Compound, Symmetry, Theory, Result
monoclinic MoCrLa2O8, No. 5, PBEsol, unit cell volume (Z = 2) 318.3 Å³
tetragonal FeMn3Ni4, No. 139, PBEsol, unit cell volume (Z = 2) 184.8 Å³; volume per atom 11.55 Å³
tetragonal AlNi5, No. 123, MS-B86bl, cell volume 65.76 Å³; number of formula units Z 1
tetragonal Ga3P2As, No. 119, MACE-MPA-0 (machine-learned potential), unit cell volume 261.2 Å³; number of formula units Z 2
orthorhombic Ni4SmLa3, No. 25, r2SCAN, unit cell volume 177.9 Å³; number of atoms in the cell 8
rhombohedral AlMg, No. 166, PET-MAD-S 1.6 (machine-learned potential), cell volume (hexagonal axes) 112.8 Å³; number of atoms in the cell 6; volume per atom 18.80 Å³
Sc2MoZn5, I4mm, PBEsol, cell volume 253.9 Å³; number of formula units Z 2
PbYAgF6, P-31c, r2SCAN, unit cell volume (Z = 2) 321.3 Å³; volume per atom 17.85 Å³
orthorhombic Pd5LaSi2, No. 71, r2SCAN, unit cell volume 272.0 Å³; number of atoms in the cell 16; volume per atom 17.00 Å³
monoclinic BiLa4Sb2N2, No. 12, r²SCAN+rVV10, cell volume (18 atoms) 509.9 Å³
brannerite-type MgV2O6, C2/m, r²SCAN+U, volume of the unit cell 201.8 Å³; number of formula units Z 2; volume per atom 11.21 Å³
hexagonal LaC6, No. 191, r2SCAN, volume of the unit cell 78.75 Å³; number of atoms in the cell 7
cubic K2SeBr6, No. 225, r2SCAN, cell volume (Z = 4) 1160 Å³
tetragonal CuBiOSe, No. 129, PBE, unit cell volume (8 atoms) 142.5 Å³
rock-salt InAs, Fm-3m, LDA, unit cell volume (Z = 4) 177.4 Å³
InAlPAs, P3m1, PET-OMat-S (machine-learned potential), cell volume V (4 atoms) 99.69 Å³
orthorhombic Hf6Sc2AsP3, No. 38, PBEsol, cell volume 428.5 Å³; number of formula units Z 2
monoclinic ZnBa2O3, No. 15, HSE06, volume of the conventional unit cell (Z = 8) 838.2 Å³; volume per atom 17.46 Å³
orthorhombic BiYOS2, No. 46, SevenNet-0 (machine-learned potential), cell volume V (20 atoms) 417.1 Å³
hexagonal SiO2, No. 182, PBEsol, unit cell volume (Z = 4) 192.0 Å³; volume per atom 16.00 Å³
tetragonal CuPdHf, No. 107, PBEsol, conventional cell volume 93.75 Å³; number of atoms in the cell 6
monoclinic WHfSiGe, No. 11, r2SCAN, volume of the conventional unit cell 129.3 Å³; number of formula units Z 2; volume per atom 16.16 Å³
hexagonal AuRbS, No. 187, PBEsol, volume of the unit cell (3 atoms) 78.12 Å³; volume per atom 26.04 Å³
Na4SnS4, P-421c, r²SCAN+rVV10, volume of the conventional unit cell 417.6 Å³; number of formula units Z 2; volume per atom 23.20 Å³
rhombohedral TiSrO3, No. 167, HSEsol, "cell volume V (hexagonal axes, 30 atoms) 345.9 Å³"
zinc-blende GaN, No. 216, PBE, unit cell volume 94.08 Å³; number of atoms in the cell 8; volume per atom 11.76 Å³
4H-Ag, P63/mmc, PBEsol, volume of the conventional unit cell (4 atoms) 66.54 Å³
trigonal Ti2LiS3Cl3, No. 162, rev-vdW-DF2, volume of the conventional unit cell (Z = 2) 356.6 Å³; volume per atom 19.81 Å³
Ti2PtAgAl2, P-6m2, r2SCAN, unit cell volume 94.60 Å³; number of atoms in the cell 6; volume per atom 15.77 Å³
rhombohedral TiP2S6, No. 146, rVV10, "unit cell volume (hexagonal axes, Z = 3) 608.1 Å³"
tetragonal SnInFe6, No. 123, PBEsol, unit cell volume 104.2 Å³; number of formula units Z 1; volume per atom 13.02 Å³
tetragonal Ni3GeTe4, No. 121, PET-OMat-S (machine-learned potential), volume of the unit cell (Z = 2) 399.9 Å³; volume per atom 24.99 Å³